Calculated properties

Within r²SCAN, ThSi in Cmcm is found to have a density of 8.84 g/cm³, an energy above competing phases of 15 meV/atom, a cohesive energy of 6.01 eV/atom and a states at Fermi level of 0.57 per eV per atom. Measurements on ThSi (Pnma) find a density of 9.03 g/cm³.
Within r²SCAN, Tm6TlIn in Fm-3m is found to have a density of 10.26 g/cm³ and a states at Fermi level of 0.76 per eV per atom.
Within r2SCAN+rVV10, K2PdBrF3 in Amm2 is found to have a density of 3.92 g/cm³, an energy above competing phases of 0 meV/atom and a cohesive energy of 3.63 eV/atom.
double perovskite Ba2MgTeO6 was studied in r²SCAN, where its density equals 6.44 g/cm³, its energy above competing phases equals -88 meV/atom and its cohesive energy equals 5.03 eV/atom.
Within r²SCAN, AuAlS2 in R-3m is found to have a density of 6.17 g/cm³, an energy above competing phases of -38 meV/atom and a cohesive energy of 4.09 eV/atom.
LuZn2Al2 in I4/mmm was studied in r²SCAN, where its density equals 6.81 g/cm³, its energy above competing phases equals -13 meV/atom, its cohesive energy equals 3.28 eV/atom and its states at Fermi level equals 0.21 per eV per atom.
Within r²SCAN, Th2Te5Se in Pmmn is found to have a density of 6.68 g/cm³, an energy above competing phases of 11 meV/atom and a cohesive energy of 4.46 eV/atom.
Sr(IO3)2·H2O in C2/c was studied in r²SCAN, where its density equals 4.53 g/cm³, its energy above competing phases equals 5 meV/atom and its cohesive energy equals 3.51 eV/atom.
Within r²SCAN, Ti6InAlN2 in Fm-3m is found to have a density of 5.32 g/cm³, an energy above competing phases of 43 meV/atom, a cohesive energy of 5.36 eV/atom and a states at Fermi level of 0.87 per eV per atom.
Within GGA-PBEsol, RbAgCl2 in P4/mmm is found to have a density of 4.055 g/cm³, a mean distance to the nearest neighbour of 2.986 Å, a mean distance from Rb to its 6 nearest neighbours of 3.002 Å and a mean distance from Ag to its 6 nearest neighbours of 3.002 Å.
Within r²SCAN, SrZn2N2 in P-3m1 is found to have a density of 6.10 g/cm³, an energy above competing phases of -5 meV/atom and a cohesive energy of 3.29 eV/atom.
Mg2FeBr6 in Fm-3m was studied in r²SCAN, where its density equals 3.995 g/cm³, its mean distance to the nearest neighbour equals 2.714 Å, its lattice constant a equals 9.902 Å and its mean distance from the Br site to its first shell of neighbours equals 2.489 Å.